ZnGa2GeN4 (I-42m) was studied in PET-OMAD-S+D3(BJ) (machine-learned potential), where its unit-cell volume (16 atoms) equals 178.2 Å³ and its volume per atom equals 11.14 Å³.

CsSmSiS4 (P2_12_12_1) was studied in r2SCAN+rVV10, where its unit-cell volume equals 754.3 Å³ and its number of atoms in the cell equals 28.

Within PBE, ZnSe (P4_2/mnm) is found to have a unit-cell volume (Z = 4) of 198.3 Å³.

Sc3RhGaAl2Sn2 (Amm2) was studied in HSE06, where its unit-cell volume (18 atoms) equals 348.4 Å³.

double perovskite Tl2NiMnO6 was studied in r2SCAN+U, where its unit-cell volume (Z = 2) equals 219.8 Å³.

Within MACE-MPA-0 (machine-learned potential), In2Al4N5P (P3m1) is found to have a unit-cell volume of 163.5 Å³ and a number of formula units Z of 1.

NbAs (I4_1md) was studied in r2SCAN, where its unit-cell volume equals 140.6 Å³ and its number of formula units Z equals 4.

Within r2SCAN+U, Li3Cu2HP4O14 (P-1) is found to have a unit-cell volume (Z = 1) of 267.4 Å³.

KLaCdO3 (P2_1/m) was studied in r2SCAN, where its unit-cell volume equals 193.0 Å³ and its number of atoms in the cell equals 12.

HfPtSi (Pnma) was studied in r2SCAN, where its unit-cell volume (12 atoms) equals 192.0 Å³ and its volume per atom equals 16.00 Å³.

Y2P (P4/nmm) was studied in LDA, where its unit-cell volume equals 131.1 Å³ and its number of formula units Z equals 2.

Within PET-OMat-S (machine-learned potential), MgZn3Te4 (P-4m2) is found to have a unit-cell volume of 246.3 Å³ and a number of formula units Z of 1.

calcite-type ScBO3 was studied in PBE, where its unit-cell volume (hexagonal axes) equals 305.8 Å³, its number of formula units Z equals 6 and its volume per atom equals 10.19 Å³.

WPd3 (I4/mmm) was studied in PET-OMAD-S (machine-learned potential), where its unit-cell volume equals 116.2 Å³ and its number of atoms in the cell equals 8.

Within r2SCAN+rVV10, Cs2PdRh2S4 (Fmmm) is found to have a unit-cell volume (Z = 4) of 914.4 Å³ and a volume per atom of 25.40 Å³.

HfWRe (I4mm) was studied in r2SCAN, where its unit-cell volume equals 101.8 Å³ and its number of atoms in the cell equals 6.

Within vdW-DF-cx, rhombohedral B4C is found to have a unit-cell volume (hexagonal axes, 45 atoms) of 333.9 Å³.

Within PBEsol+D3, KNaPo (P4/nmm) is found to have a unit-cell volume of 212.9 Å³ and a number of formula units Z of 2.

LaYW2N6 (Amm2) was studied in PBEsol, where its unit-cell volume (Z = 2) equals 283.0 Å³ and its volume per atom equals 14.15 Å³.

Within r2SCAN, AlSi2As (R3m) is found to have a unit-cell volume (hexagonal axes) of 1805 Å³ and a number of atoms in the cell of 84.

Within r2SCAN, RbNaO2 (P6_3/mmc) is found to have a unit-cell volume of 133.8 Å³, a number of formula units Z of 2 and a volume per atom of 16.73 Å³.

Within PBEsol, SrCaY4O8 (F-43m) is found to have a unit-cell volume (56 atoms) of 891.3 Å³.

Within GFN1-xTB (tight binding), TaSi4C5 (R3m) is found to have a unit-cell volume (hexagonal axes) of 353.3 Å³, a number of formula units Z of 3 and a volume per atom of 11.78 Å³.

K3Ag2AuAs2 (C2/m) was studied in PBEsol, where its unit-cell volume equals 428.0 Å³ and its number of formula units Z equals 2.

SrMgAu2 (P4/mmm) was studied in MS-B86bl, where its unit-cell volume equals 91.41 Å³ and its number of formula units Z equals 1.

Sc2RuBi (P4/mmm) was studied in r2SCAN, where its unit-cell volume equals 84.64 Å³ and its number of atoms in the cell equals 4.

ZrNF (R-3m) was studied in r2SCAN, where its unit-cell volume (hexagonal axes, Z = 6) equals 244.4 Å³ and its volume per atom equals 13.58 Å³.

Within PET-OMat-S (machine-learned potential), Ba2IrPdIn4 (Amm2) is found to have a unit-cell volume (Z = 2) of 440.3 Å³.

NbMoO4 (P-1) was studied in r2SCAN, where its unit-cell volume equals 136.7 Å³, its number of atoms in the cell equals 12 and its volume per atom equals 11.39 Å³.

Cd5O2(PO4)2 (P2_1/c) was studied in r2SCAN+rVV10, where its unit-cell volume (34 atoms) equals 421.6 Å³ and its volume per atom equals 12.40 Å³.

Within HSE06, MgCd2Sc6Zn3 (Cmmm) is found to have a unit-cell volume (Z = 2) of 493.9 Å³.

Within PET-OMat-S (machine-learned potential), HfZrO4 (Pmmn) is found to have a unit-cell volume of 136.8 Å³ and a number of atoms in the cell of 12.